cesium ruthenium hydride Cs<sub>2</sub>RuH<sub>8</sub> [C2/c]
functional: r²SCAN
unit cell volume (44 atoms): 680.2 Å³

silver zinc gallium sulfide AgZnGaS<sub>3</sub> [I-42d]
functional: HSE
volume of the unit cell: 1013 Å³
number of atoms in the cell: 48